- orthorhombic Ti2Al7 (Fmmm): HSE06 hybrid DFT calculated electronic band gap 0.00 eV
- orthorhombic Ti2Ga3 (Fdd2): r2SCAN meta-GGA titanium electric field gradient (V_zz) -1.44 ×10²¹ V/m², η_Q(Ti) 0.66, magnitude of the Ti quadrupole coupling constant 8.63 MHz, highest pure quadrupole resonance frequency of titanium 1.76 MHz
- tetragonal MgRh2Si2 (I4/mmm): r2SCAN meta-GGA volume per atom 15.5 Å3/atom
- Mg3Hf4Zr2N3 (P-1): GGA-PBEsol v_L (polycrystal) 4.497 km s⁻¹, v_t (polycrystal) 2.291 km s⁻¹, Debye temperature from elastic constants 296.7 K
- monoclinic Pb3MnBr6Cl2 (C2/m): r2SCAN+U+rVV10 shifted to the HSE06 gap direct absorption edge (α = 1 μm⁻¹) 3.93 eV, calculated absorption onset relative to the band gap 0.26 eV, direct absorption edge (α = 10 μm⁻¹) 4.21 eV, direct absorption coefficient at 589 nm 0.00 per μm, maximum theoretical PV efficiency for a 0.5-micrometer-thick absorber (direct absorption only) 0.1 %
- CoMn2SiO4 (Cm): r2SCAN+U ratio of bulk to shear moduli (K/G) 3.56, longitudinal wave velocity 5.71 km s⁻¹, speed of sound (transverse waves) 2.58 km s⁻¹, average speed of sound 2.91 km s⁻¹, Debye temperature θ_D 376 K, κ_min 1.1 W/mK
- Be5Si3 (Cmcm): r2SCAN meta-GGA calculated electronic band gap 0.00 eV
- rhombohedral NiY2GeO6 (R-3): GGA-PBEsol net magnetization 0.20 μB per atom